DFT results

At the DFT-r2SCAN level, AuBa3Pt2 in #65 shows a states at the Fermi level per eV per atom of its element (Ba 5d) of 0.44, a states at the Fermi level per eV per atom of its element (Pt 5d) of 0.075 and a states at the Fermi level per eV per atom of its element (Au 5d) of 0.025.